Task: estimate the r2SCAN+rVV10 result for the Pm-3m ErMg(110)/C2/m BiSe2(100) interface (remark: this method failed a lab check: work of separation).
Answer: work of interfacial separation 2.52 J m-2

Q: What does r2SCAN meta-GGA give for MnCuAs [Pnma]?
A: The antiferromagnetic transition temperature is 469 K, the T_ord (mean field) is 710 K, the TCW is -1250 K, the spin-wave bandwidth is 90 meV and the maximum spin wave speed c_max is 39 km s⁻¹.
Measurements on MnCuAs (Pnma) find a Néel temperature of 312 K (orthorhombic, TiNiSi type, single crystal, approximate).

Task: estimate the r2SCAN meta-GGA result for SnSr2BaS4 [Imma].
Answer: non-SOC r2SCAN band gap 2.28 eV

Task: estimate the LDA+SOC result for AgAuIn2 [Fm-3m].
Answer: cell volume per atom 19.3 Å³ per atom

Q: What does r2SCAN+U give for Rb2MnU3O12 [R-3m]?
A: The electron effective mass for density of states calculations is 6.3 mₑ, the effective density of states at the conduction band edge at room temperature is 4e+20 cm⁻³, the energy difference from the first conduction band to the next with the same spin is 0.02 eV, the hole effective mass is 3.3 mₑ, the hole DOS effective mass is 7.5 mₑ and the Nv at room temperature is 5.2e+20 cm⁻³.

Q: What does r2SCAN meta-GGA give for YSiF7 [P2_1] (absolute temperature 600 K)?
A: The median MFP of heat-carrying phonons is 3.2 nm, the median vg of heat-carrying phonons is 2.9 km s⁻¹ and the median τph (heat carriers) is 1.1 ps.

Q: What does rVV10 give for Te2P2S [R-3m]?
A: The conduction-band effective mass is 0.09 mₑ.

Task: estimate the r2SCAN meta-GGA result for Nb4Co3Ir [I4/mmm] (-1.5% uniaxial strain along [110]).
Answer: lowest zone-center optical phonon frequency (negative if imaginary) 51.95 cm⁻¹

Q: What does r2SCAN+rVV10 give for MoZrGe [Pnma]?
A: The net spin moment is 0.00 μB per atom.

Q: What does r2SCAN meta-GGA give for the (310) surface of A15 Mo3Si [Pm-3n]?
A: The specific surface energy is 2.92 J m-2.

Q: What does r2SCAN meta-GGA give for Be2PO3N [P2_1/m]?
A: The enthalpy of formation is -2.28 eV per atom.

Task: estimate the PET-OMat-S (machine-learned potential) result for MnFe3 [P63/mmc].
Answer: lowest zone-center optical phonon frequency (negative if imaginary) 159.7 cm⁻¹

Task: estimate the r2SCAN meta-GGA result for Mn2SrAs2 [I4/mmm].
Answer: magnitude of the Mn quadrupole coupling constant 19.0 MHz, Mn NQR frequency ν_NQR (highest line) 5.69 MHz, Vzz(As) -0.77 ×10²¹ V/m², electric field gradient asymmetry η at the arsenic nucleus 0.00, magnitude of the As quadrupole coupling constant 5.75 MHz and As NQR frequency ν_NQR (highest line) 2.88 MHz

Task: estimate the r2SCAN and HSE06 result for CuAgF6 [P312].
Answer: maximum longitudinal piezoelectric modulus e 0.05 C/m2, maximum d33 over all directions 0.9 pC/N, largest shear component of the piezoelectric strain tensor 1.9 pC/N, magnitude of dh 0.0 pC/N, maximum longitudinal piezoelectric voltage coefficient g33* 15.4 mV m/N and max. coupling kt² 0.0 %

Task: estimate the r2SCAN meta-GGA result for IrAgF5 [C2/c].
Answer: energy above hull (E_hull) 0.0 meV atom⁻¹, E_coh 3.61 eV per atom, volumetric mass density 5.97 g/cm³ and energy of formation including the spin-orbit interaction -1.579 eV per atom

Q: What does r2SCAN shifted to the HSE06 gap give for Ru2DyBa3O9 [P6_3/mmc]?
A: The no(589 nm) is 2.02 and the refractive index along the c axis at 589 nm is 2.78.